{"compound": "brownmillerite Sr2ScGaO5", "method": "a fit to the RPA's screening (on r²SCAN's bands)", "inverse screening length [Å⁻¹]": 1.39}
{"compound": "tetragonal Al2WO6 (aluminum tungsten oxide)", "space_group": "P4_2/mnm, No. 136", "method": "a fit to the RPA's screening (on r²SCAN's bands)", "inverse screening length [Å⁻¹]": 1.44}
{"compound": "triclinic Mg4Ti3O10 (magnesium titanium oxide)", "space_group": "P-1, No. 2", "method": "a fit to the RPA's screening (on r²SCAN's bands)", "inverse screening length [Å⁻¹]": 1.40}
{"compound": "tetragonal Li2Ba2O3 (lithium barium oxide)", "space_group": "I4/mmm, No. 139", "method": "a fit to the RPA's screening (on r²SCAN's bands)", "inverse screening length [Å⁻¹]": 1.28}